r2SCAN+rVV10 predicts that Rb$_{2}$PbSbH (space group P2$_{1}$/m) has a band centre from the valence band top (filled shells, Sb 5s) of -8.32 eV, an electrons per atom (filled shells, Sb 5p) of 3.8, a band centre from the valence band top (filled shells, Sb 5p) of -1.56 eV, an electrons per atom (filled shells, H 1s) of 1.6 and a band centre from the valence band top (filled shells, H 1s) of -1.54 eV.
r2SCAN+rVV10 predicts that BaLaCuTe$_{2}$S (space group Cmcm) has a band centre from the valence band top (filled shells, Cu 3d) of -1.79 eV, an electrons per atom (filled shells, Te 5s) of 1.8, a band centre from the valence band top (filled shells, Te 5s) of -10.34 eV, an electrons per atom (filled shells, Te 5p) of 4.9, a band centre from the valence band top (filled shells, Te 5p) of -1.96 eV and an electrons per atom (filled shells, S 3p) of 5.0.